First-principles data

Crystal; Symmetry; Case; Theory; Remark; Result
P63/mmc Ta4AlC3(0001) on P21/c La2SiO5(010); -; -; r²SCAN+rVV10; this method failed a lab check: work of separation; interfacial work of separation 1.17 J/m²
LiO (dilithium peroxide); C2/m; Mg atom occupying a Li lattice site, 12.5% Mg-doped; DFT-PBEsol; -; calculated E_LUMO − E_HOMO 0.636 eV